Computed values

YGa2 in Imma, no. 74 by r2SCAN meta-GGA -> absorptive part ε2 of the interband dielectric function averaged from 800 to 2500 nm 31
K2Na3AuO4 in C2/m, no. 12 by r2SCAN meta-GGA -> elastic modulus c11 65.2 GPa, elastic modulus c12 28.8 GPa, elastic modulus c13 42.3 GPa, elastic modulus c22 88.2 GPa, elastic modulus c23 35.2 GPa, elastic modulus c33 79.6 GPa
LaLuO3 in Pnma, O migration by the vacancy mechanism, charge: -2, path: the easiest that leads in all three directions by r2SCAN on a learned potential's paths -> migration energy for three-dimensional diffusion 0.57 eV
C14H4I6N4 in P-1, no. 2 by PBEsol+D3 -> calculated E_gap 1.03 eV